Computed values

MnNaTe₂ (space group No. 24) / r2SCAN meta-GGA / unit cell volume (Z = 4): 508.8 Å³